Calculated properties

compound  space group  method  result
Hf3FePt12  P4/mmm  DFT (r2SCAN)  field gradient Vzz (Fe) 0.96 ×10²¹ V/m²; field gradient's asymmetry (Fe) 0.96
ZnBa2GeN  P21/m, no. 11  r2SCAN+rVV10  field gradient Vzz (Zn) -13.0 ×10²¹ V/m²; field gradient's asymmetry (Zn) 0.74; quadrupole coupling size (Zn) 38.3 MHz; highest NQR line (Zn) 10.6 MHz; field gradient Vzz (Ge) 12.3 ×10²¹ V/m²; field gradient's asymmetry (Ge) 0.80
Sn2Y2Ca  P4/mbm, no. 127  DFT (r2SCAN)  field gradient Vzz (Sn) 17.5 ×10²¹ V/m²; field gradient's asymmetry (Sn) 0.00
AlMgSr6  I4/mmm, no. 139  DFT (r2SCAN)  field gradient Vzz (Mg) -0.38 ×10²¹ V/m²; field gradient's asymmetry (Mg) 0.00; quadrupole coupling size (Mg) 1.83 MHz; highest NQR line (Mg) 0.550 MHz; field gradient Vzz (Al) 0.38 ×10²¹ V/m²; field gradient's asymmetry (Al) 0.00
LaPbLiSe3  P21/m, no. 11  r2SCAN+rVV10  field gradient Vzz (La) 5.27 ×10²¹ V/m²; field gradient's asymmetry (La) 0.87; quadrupole coupling size (La) 26.2 MHz; highest NQR line (La) 5.16 MHz
InYbTlTe3  Cmcm, no. 63  r2SCAN+rVV10  field gradient Vzz (Tl) -4.04 ×10²¹ V/m²; field gradient's asymmetry (Tl) 0.09; field gradient Vzz (In) -7.11 ×10²¹ V/m²; field gradient's asymmetry (In) 0.73; quadrupole coupling size (In) 133 MHz; highest NQR line (In) 21.2 MHz
InTlSiS4  Pnma, no. 62  r2SCAN+rVV10  field gradient Vzz (In) 6.74 ×10²¹ V/m²; field gradient's asymmetry (In) 0.32; quadrupole coupling size (In) 126 MHz; highest NQR line (In) 20.8 MHz
Cs2PoI4  I4/mmm, no. 139  r2SCAN+rVV10  field gradient Vzz (Cs) -0.48 ×10²¹ V/m²; field gradient's asymmetry (Cs) 0.00; quadrupole coupling size (Cs) 0.040 MHz; highest NQR line (Cs) 0.008 MHz; field gradient Vzz (Po) -310 ×10²¹ V/m²; field gradient's asymmetry (Po) 0.00
AgMg11Ca  C2/m, no. 12  DFT (r2SCAN)  field gradient Vzz (Ca) 0.34 ×10²¹ V/m²; field gradient's asymmetry (Ca) 0.77; quadrupole coupling size (Ca) 0.332 MHz; highest NQR line (Ca) 0.067 MHz; field gradient Vzz (Ag) -0.81 ×10²¹ V/m²; field gradient's asymmetry (Ag) 0.53
Al7Ni5Y  Imm2, no. 44  DFT (r2SCAN)  field gradient Vzz (Y) 1.84 ×10²¹ V/m²; field gradient's asymmetry (Y) 0.80
CrFe3  Cmmm  DFT (r2SCAN)  field gradient Vzz (Cr) -0.78 ×10²¹ V/m²; field gradient's asymmetry (Cr) 0.34; quadrupole coupling size (Cr) 2.84 MHz; highest NQR line (Cr) 1.45 MHz
MnTeS  P3m1  r2SCAN+rVV10  field gradient Vzz (S) 0.52 ×10²¹ V/m²; field gradient's asymmetry (S) 0.00; quadrupole coupling size (S) 0.865 MHz; highest NQR line (S) 0.432 MHz
LaSiF7  P21/c  DFT (r2SCAN)  field gradient Vzz (La) 12.7 ×10²¹ V/m²; field gradient's asymmetry (La) 0.71; quadrupole coupling size (La) 63.1 MHz; highest NQR line (La) 12.8 MHz; field gradient Vzz (Si) -0.24 ×10²¹ V/m²; field gradient's asymmetry (Si) 0.30
Ta5NbRu4  C2/m  DFT (r2SCAN)  field gradient Vzz (Nb) 0.65 ×10²¹ V/m²; field gradient's asymmetry (Nb) 0.16; quadrupole coupling size (Nb) 5.05 MHz; highest NQR line (Nb) 0.840 MHz
Pd15MnHf4  P4/mmm, no. 123  DFT (r2SCAN)  field gradient Vzz (Mn) 0.49 ×10²¹ V/m²; field gradient's asymmetry (Mn) 0.00; quadrupole coupling size (Mn) 3.95 MHz; highest NQR line (Mn) 1.18 MHz
SnSr3S4  Pmmm, no. 47  r2SCAN+rVV10  field gradient Vzz (Sn) -2.29 ×10²¹ V/m²; field gradient's asymmetry (Sn) 0.13